Calculated properties

DFT (PBEsol) predicts that GaIn3SbAs3 in R3m has a lowest optical phonon at the zone centre (negative if imaginary) of 33.25 cm⁻¹.

r2SCAN meta-GGA gives IrIn2BiO8 in Cmmm an elastic constant (C11) of 397 GPa, an elastic constant (C12) of 27.0 GPa, an elastic constant (C13) of 136 GPa, an elastic constant (C22) of 266 GPa, an elastic constant (C23) of 119 GPa and an elastic constant (C33) of 394 GPa.